| Compound | Symmetry | Case | Method | Result |
|---|---|---|---|---|
| TmIr₃B₂ | #191 | - | r2SCAN | C_abs/V of a small sphere in water (400–700 nm) 15 μm²/μm³; C_abs/V of a small sphere in water (700–1350 nm) 4.8 μm²/μm³ |
| Pt₅SnSi | #123 | (001)-oriented surface, outermost layer PtSn, subsurface 2 Pt and, on the other side, outermost layer 2 Pt, subsurface Si | r2SCAN | surface energy averaged over both terminations 1.68 J/m2; average tensile surface stress (τ11 + τ22)/2 3.6 N/m |
| Cu3Cr4S8 | R3m | - | r2SCAN + spin-orbit coupling | MAE density -0.16 MJ/m³; magnetic anisotropy energy (MAE) -0.066 meV per magnetic atom; spin magnetization μ₀M 0.50 T |
| Na₂ZnSi₂P₄ | #115 | - | r2SCAN+rVV10 | total magnetic moment per atom 0.00 μB/atom |